* KSbSeTe (space group R3m): GGA-PBEsol unit cell volume (hexagonal axes, Z = 3) 378.5 Å³
* hexagonal ZnAuBa (space group P63/mmc, #194): r²SCAN unit cell volume 167.2 Å³, number of atoms in the cell 6
* alpha-ScO(OH) (space group Pnma): r²SCAN unit cell volume (Z = 4) 158.2 Å³
* trigonal Al2NbHf3 (space group P-3m1, #164): r²SCAN unit cell volume 114.4 Å³, number of formula units Z 1
* tetragonal Ni2SrGe2 (space group I4/mmm, #139): r²SCAN unit cell volume (Z = 2) 178.3 Å³
* cubic ScLuF6 (space group Fm-3m, #225): HSE unit cell volume 575.0 Å³, number of atoms in the cell 32
* trigonal CuIr2Mg6 (space group P-3m1, #164): PET-OMAD-S (machine-learned potential) unit cell volume (Z = 1) 147.4 Å³, volume per atom 16.38 Å³
* tetragonal TiCrO4 (space group I41/a, #88): r²SCAN+U unit cell volume (48 atoms) 478.1 Å³, volume per atom 9.960 Å³
* CaSn2P2 (space group P63/mmc): r²SCAN+rVV10 unit cell volume 286.7 Å³, number of atoms in the cell 10
* rhombohedral PbSnCGe (space group R3m, #160): PET-MAD-S 1.6 (machine-learned potential) unit cell volume (hexagonal axes) 271.9 Å³, number of formula units Z 3
* orthorhombic ReCa2C2 (space group Pnma, #62): r²SCAN unit cell volume (20 atoms) 361.2 Å³, volume per atom 18.06 Å³
* cubic GaCd3N (space group Pm-3m, #221): PET-OMat-S (machine-learned potential) unit cell volume 101.0 Å³, number of formula units Z 1, volume per atom 20.20 Å³